DFT results

Q: What does rVV10 give for a freestanding sheet of Hf₂Se₈SnV (P2/m) (1 layer) (remark: not the ground state)?
A: The density of states within about 0.2 eV of the Fermi level is 0.376 states/eV per atom, the spin polarisation near the Fermi level is 49.22 % and the largest spin moment on one atom is 1.004 μB.

Q: What does TASK give for PdTiZr (I4mm)?
A: The density of states within about 0.2 eV of the Fermi level is 0.754 states/eV per atom and the mean Fermi velocity is 3.605 10⁵ m/s.

Task: estimate the HISS result for the (010) surface of VW4Si10 (Fmmm) (7.8 Å film).
Answer: density of states within about 0.2 eV of the Fermi level 0.403 states/eV per atom

Task: estimate the DFT-r2SCAN result for the (110) surface of Y4AgZn (P4/mmm) (7.5 Å film).
Answer: density of states within about 0.2 eV of the Fermi level 1.241 states/eV per atom

Q: What does DFT-r2SCAN give for B₄Cr₃ (Immm) (at 12 GPa)?
A: The density of states within about 0.2 eV of the Fermi level is 0.567 states/eV per atom.

Task: estimate the DFT-r2SCAN result for Ga₂NP (R3m) (-2% uniaxial strain along [1-100]).
Answer: density of states within about 0.2 eV of the Fermi level 0.055 states/eV per atom, energy relative to the unstrained cell 3.106 meV/atom and uniaxial stress, positive in tension -3.275 GPa

Task: estimate the DFT-HSE06 result for Au2Al3 (P-3m1).
Answer: density of states within about 0.2 eV of the Fermi level 0.255 states/eV per atom

Task: estimate the DFT-PBEsol result for AlCo₂Ti₂ (Immm).
Answer: density of states within about 0.2 eV of the Fermi level 0.688 states/eV per atom, shear modulus (Hill average) 60.12 GPa, Young's modulus (Hill average) 161.3 GPa, Poisson's ratio (Hill average) 0.342, longitudinal speed of sound in a polycrystal 6.474 km/s and transverse speed of sound in a polycrystal 3.175 km/s

Q: What does optB88-vdW give for LaN (P6₃/mmc) (on the lattice of YN)?
A: The density of states within about 0.2 eV of the Fermi level is 0.243 states/eV per atom and the mean Fermi velocity is 3.551 10⁵ m/s.

Task: estimate the revTPSS result for Ti3Ir2Pt (P4/mmm).
Answer: density of states within about 0.2 eV of the Fermi level 0.988 states/eV per atom

Q: What does DFT (LDA) give for AgIr₂Ru₄ (Imm2) (at 4 GPa)?
A: The density of states within about 0.2 eV of the Fermi level is 0.975 states/eV per atom.

Q: What does AM05 give for SrZrAu2 (P4/mmm)?
A: The density of states within about 0.2 eV of the Fermi level is 0.933 states/eV per atom, the mean Fermi velocity is 3.294 10⁵ m/s and the elastic constant C12 is 82.49 GPa.